Simulation summary

FGdO$_{3}$Se [P$\bar{1}$]
functional: r²SCAN
field gradient Vzz (Gd): 3.44 ×10²¹ V/m²
field gradient's asymmetry (Gd): 0.87
quadrupole coupling size (Gd): 106 MHz
highest NQR line (Gd): 59.1 MHz
field gradient Vzz (Se): -35.7 ×10²¹ V/m²
field gradient's asymmetry (Se): 0.18